First-principles data

| formula | space group | theory | result |
|---|---|---|---|
| tetragonal TaV₂W₂Si₁₀ | I4/mmm, No. 139 | r2SCAN meta-GGA | interband ε2 (3 eV) 17; interband ε2 (5 eV) 24 |
| monoclinic Mg₈PtCu₂ | C2/m, No. 12 | r2SCAN meta-GGA | interband ε2 (0.5 eV) 115; interband ε2 (0.75 eV) 57; interband ε2 (1 eV) 33; interband ε2 (1.25 eV) 23; interband ε2 (1.5 eV) 19; interband ε2 (2 eV) 18 |
| tetragonal PdAg₈ | I4/mmm, No. 139 | r2SCAN meta-GGA | interband ε2 (0.5 eV) 135; interband ε2 (0.75 eV) 29; interband ε2 (1 eV) 10; interband ε2 (1.25 eV) 5.0; interband ε2 (1.5 eV) 3.0; interband ε2 (2 eV) 4.6 |
| rhombohedral Ag₁₂ZnAl₆ | R3̄, No. 148 | r2SCAN meta-GGA | interband ε2 (3 eV) 8.8; interband ε2 (5 eV) 4.0 |
| rhombohedral La₆Rh₂IrN | R3, No. 146 | r2SCAN meta-GGA | interband ε2 (3 eV) 15; interband ε2 (5 eV) 7.5 |
| monoclinic SrNi₂ | C2/m, No. 12 | r2SCAN meta-GGA | interband ε2 (3 eV) 9.7; interband ε2 (5 eV) 4.7 |
| As2Se | P-3m1 | r²SCAN+rVV10 | interband ε2 (3 eV) 27; interband ε2 (5 eV) 6.3 |
| tetragonal Ba₂MgGa₇ | P4̄m2, No. 115 | r2SCAN meta-GGA | interband ε2 (3 eV) 17; interband ε2 (5 eV) 5.6 |
| tetragonal Ni₂RuGa₃ | P4/mmm, No. 123 | r2SCAN meta-GGA | interband ε2 (0.5 eV) 40; interband ε2 (0.75 eV) 25; interband ε2 (1 eV) 25; interband ε2 (1.25 eV) 22; interband ε2 (1.5 eV) 18; interband ε2 (2 eV) 14 |
| orthorhombic Ca₂AuP | Amm2, No. 38 | r2SCAN meta-GGA | interband ε2 (3 eV) 11; interband ε2 (5 eV) 6.4 |
| hexagonal Y₆FeAl₂ | P6̄2m, No. 189 | r2SCAN meta-GGA | interband ε2 (3 eV) 9.7; interband ε2 (5 eV) 5.9 |
| rhombohedral Ba₂Au₆ZnAl | R3̄m, No. 166 | r2SCAN meta-GGA | interband ε2 (0.5 eV) 37; interband ε2 (0.75 eV) 37; interband ε2 (1 eV) 34; interband ε2 (1.25 eV) 29; interband ε2 (1.5 eV) 20; interband ε2 (2 eV) 14 |
| Sr2CaPd8Pt | R-3m | r2SCAN meta-GGA | interband ε2 (3 eV) 9.2; interband ε2 (5 eV) 4.9 |
| cubic NiAuBi | F4̄3m, No. 216 | r2SCAN meta-GGA | interband ε2 (0.5 eV) 38; interband ε2 (0.75 eV) 45; interband ε2 (1 eV) 25; interband ε2 (1.25 eV) 22; interband ε2 (1.5 eV) 26; interband ε2 (2 eV) 28 |
| Sr2Pd4CuGe3 | P-4m2 | r2SCAN meta-GGA | interband ε2 (3 eV) 7.2; interband ε2 (5 eV) 5.4 |
| La6GeP2Se3 | C2/m | r²SCAN+rVV10 | interband ε2 (0.5 eV) 2.3; interband ε2 (0.75 eV) 1.5; interband ε2 (1 eV) 2.0; interband ε2 (1.25 eV) 4.1; interband ε2 (1.5 eV) 5.0; interband ε2 (2 eV) 3.8 |
| hexagonal Sc₂Ni₃Ge | P6₃/mmc, No. 194 | r2SCAN meta-GGA | interband ε2 (0.5 eV) 78; interband ε2 (0.75 eV) 47; interband ε2 (1 eV) 40; interband ε2 (1.25 eV) 33; interband ε2 (1.5 eV) 27; interband ε2 (2 eV) 21 |
| monoclinic Y₆Ge₃TeSe₂ | C2/m, No. 12 | r²SCAN+rVV10 | interband ε2 (0.5 eV) 12; interband ε2 (0.75 eV) 11; interband ε2 (1 eV) 13; interband ε2 (1.25 eV) 13; interband ε2 (1.5 eV) 13; interband ε2 (2 eV) 10 |
| cubic Tm₄Rh₇Ge₆ | Im3̄m, No. 229 | r2SCAN meta-GGA | interband ε2 (3 eV) 16; interband ε2 (5 eV) 9.0 |
| tetragonal Sr₂CaLaPt | P4/mmm, No. 123 | r2SCAN meta-GGA | interband ε2 (3 eV) 5.3; interband ε2 (5 eV) 3.1 |
| orthorhombic SrCaIr₂ | Amm2, No. 38 | r2SCAN meta-GGA | interband ε2 (3 eV) 13; interband ε2 (5 eV) 6.1 |
| cubic PdGa | P2₁3, No. 198 | r2SCAN meta-GGA | interband ε2 (3 eV) 14; interband ε2 (5 eV) 6.4 |
| orthorhombic Y₂RhIr₄B₄ | Fmmm, No. 69 | r2SCAN meta-GGA | interband ε2 (3 eV) 12; interband ε2 (5 eV) 9.0 |
| trigonal dichromium carbide (Cr₂C) | P3̄1m, No. 162 | r2SCAN meta-GGA | interband ε2 (3 eV) 19; interband ε2 (5 eV) 10 |